Calculated properties

* As₂GaLi₃ [#72]: DFT-r2SCAN dNN(Ga–As) 2.51 angstrom, dNN(Li–As) 2.60 angstrom
* Cs2Sr2BiSb [P4mm]: r²SCAN+rVV10 dNN(Sr–Sb) 3.32 angstrom, dNN(Sr–Bi) 3.37 angstrom, dNN(Cs–Bi) 3.84 angstrom, dNN(Cs–Sb) 3.85 angstrom
* Y3CuSe6 [P21/m]: DFT-r2SCAN dNN(Cu–Se) 2.38 angstrom, distance between nearest selenium atoms 2.50 angstrom, dNN(Y–Se) 2.78 angstrom
* Mg₂Na₂O₆W [#12]: DFT-r2SCAN dNN(W–O) 1.93 angstrom, dNN(Mg–O) 2.07 angstrom, dNN(Na–O) 2.39 angstrom
* AuGa₂In₂ [#127]: DFT-r2SCAN distance between nearest gallium atoms 2.59 angstrom, dNN(Au–Ga) 2.60 angstrom, dNN(In–Ga) 2.96 angstrom
* Nb3Se2S4 [P3m1]: r²SCAN+rVV10 dNN(Nb–S) 2.49 angstrom, dNN(Nb–Se) 2.59 angstrom
* IrSi₂Ta₂ [#12]: DFT-r2SCAN distance between nearest silicon atoms 2.33 angstrom, dNN(Ir–Si) 2.34 angstrom, dNN(Ta–Si) 2.62 angstrom
* Ca₂LaNi₃Pt₆ [#166]: DFT-r2SCAN dNN(Ni–Pt) 2.56 angstrom, dNN(Ca–Pt) 3.08 angstrom, dNN(La–Ni) 3.11 angstrom
* Al₃Au₂Hf₂PtZr [#38]: DFT-r2SCAN dNN(Au–Al) 2.60 angstrom, dNN(Pt–Al) 2.61 angstrom, dNN(Hf–Pt) 2.77 angstrom, dNN(Zr–Pt) 2.82 angstrom
* BeO₆Sb₂ [#136]: DFT-r2SCAN dNN(Be–O) 1.88 angstrom, dNN(Sb–O) 1.96 angstrom
* TlBeScS3 [Cmcm]: DFT-r2SCAN dNN(Be–S) 2.09 angstrom, dNN(Sc–S) 2.57 angstrom, dNN(Tl–S) 3.23 angstrom
* PtRh₂Sb [#71]: DFT-r2SCAN dNN(Rh–Sb) 2.68 angstrom, dNN(Rh–Pt) 2.76 angstrom
* NSY₂ [#160]: DFT-r2SCAN dNN(Y–N) 2.40 angstrom, dNN(Y–S) 2.81 angstrom
* LaNbO4 [P2/c]: DFT-r2SCAN dNN(Nb–O) 1.85 angstrom, dNN(La–O) 2.44 angstrom
* Fe₄Pd₅Rh₂ [#12]: DFT-r2SCAN distance between nearest iron atoms 2.54 angstrom, dNN(Fe–Rh) 2.55 angstrom, dNN(Fe–Pd) 2.60 angstrom
* CrHfIn₅ [#123]: DFT-r2SCAN dNN(Cr–In) 2.78 angstrom, dNN(Hf–In) 3.16 angstrom, distance between nearest indium atoms 3.16 angstrom
* PdTe₆V₂ [#12]: r²SCAN+rVV10 dNN(V–Te) 2.64 angstrom, dNN(Pd–Te) 2.69 angstrom
* C₂IrU₂ [#139]: DFT-r2SCAN dNN(Ir–C) 2.12 angstrom, dNN(U–C) 2.31 angstrom
* Pd3Sn2Ge [P21/m]: DFT-r2SCAN dNN(Pd–Ge) 2.51 angstrom, dNN(Pd–Sn) 2.66 angstrom
* GeSb₄Te₄ [#164]: r²SCAN+rVV10 distance between nearest antimony atoms 2.91 angstrom, dNN(Ge–Te) 2.98 angstrom, dNN(Sb–Te) 3.00 angstrom
* La5V3O7Se6 [Pmmn]: DFT-r2SCAN dNN(V–O) 1.81 angstrom, dNN(La–O) 2.36 angstrom, dNN(V–Se) 2.53 angstrom
* SrLa2Cu2O6 [I4/mmm]: DFT-r2SCAN dNN(Cu–O) 1.92 angstrom, dNN(La–O) 2.32 angstrom, dNN(Sr–O) 2.60 angstrom
* As₄MgRu₆ [#187]: DFT-r2SCAN dNN(Ru–As) 2.39 angstrom, dNN(Mg–As) 2.95 angstrom
* KSc₃Te₅ [#12]: r²SCAN+rVV10 dNN(Sc–Te) 2.83 angstrom, dNN(K–Te) 3.62 angstrom